| formula | symmetry | case | functional | remark | result |
|---|---|---|---|---|---|
| hexagonal TaMn2GeC2 | No. 194 | double counting: fixed, bands: r2scan, kelvin: 600 | r2SCAN+DMFT at 600 K with a fixed double counting, paramagnetic | - | DMFT bandgap E_g in the PM phase 0.0 eV; largest PM-state long-lived site magnetic moment along one axis calculated with DMFT 1.15 μ_B; largest instantaneous local magnetic moment along one axis from DMFT 2.25 μ_B |
| hexagonal LaPd6Ga4 | No. 187 | - | r²SCAN | - | average atomic basin volume of lanthanum from Bader analysis 21.2 Å3; average atomic basin volume of palladium from Bader analysis 18.2 Å3; average atomic basin volume of gallium from Bader analysis 13.2 Å3 |
| CoSi(110) [P2_13] grown on Co(0001) [P6_3/mmc] | - | - | r2SCAN+rVV10 | - | ideal work of separation 3.77 J/m²; shortest film–substrate distance 2.20 Å; CPD -0.02 eV |
| rhombohedral CaAl2O(BO3)2 | No. 167 | - | HSE | - | calculated bandgap energy 6.59 eV |
| orthorhombic CaGa2Se4 | No. 70 | Li-for-Ca substitution, site 16g at 0.12 0.12 0.37, in the growth that favours it most | r2SCAN with HSE06 band edges | further charges may be stable | defect formation energy at mid-gap 0.26 eV |
| amorphous Hf77Al15Zr8 oxide | - | - | r2SCAN+rVV10 | a learned potential made the glass | ρ 8.51 g/cm^3 |
| brownmillerite Ca2MnFeO5 | - | - | r2SCAN+U | - | highest spin moment in any atom-centred sphere 3.67 μ_B; average spin splitting in the highest 1 eV of occupied states 0.012 eV; mean spin-splitting energy over the first 1 eV of the unoccupied bands 0.005 eV; energy difference E_non-AM − E_AM between the most stable non-altermagnetic and altermagnetic orders 4.6 meV per magnetic atom |
| 1L-BiOI on a Ti3C2Cl2 electrode | - | - | r2SCAN+rVV10 | - | unrelaxed work of separation W_sep 0.230 J/m²; interfacial separation d_int 3.486 Å; work function Φ of the contact 4.519 eV; shift of the vacuum level caused by the 2D overlayer 0.140 eV |
| ZrRhPtGa | I-4m2 | - | r²SCAN | - | ρ × λ (worst axis) 70.0 ×10⁻¹⁶ Ω m² |
| monoclinic Y2BeAlBO7 | No. 4 | - | Boltzmann equation in r2SCAN | - | fraction of the phonon thermal conductivity carried by interband tunneling at 300 K (r2SCAN BTE) 9.50 %; lattice thermal conductivity anisotropy ratio κ_max/κ_min at 300 K (BTE, r2SCAN) 1.17; κ_lat along the lowest-conductivity axis (T = 300 K, BTE, r²SCAN) 5.24 W/m-K; mean relative spectral width of the phonon modes at 300 K from Boltzmann transport theory at the r²SCAN level 1.78 %; mean phonon thermal conductivity at 300 K calculated with the r2SCAN functional 5.73 W/m-K |
| Ti3PtC | R-3c | - | r²SCAN | - | calculated SOC-corrected band gap 0.00 eV |
| hexagonal LiRh6Si4 | No. 187 | - | PET-MAD-S 1.6 (machine-learned potential) | - | wavenumber of the lowest-lying optical phonon at the Brillouin zone centre (negative if imaginary) 113.9 cm^-1 |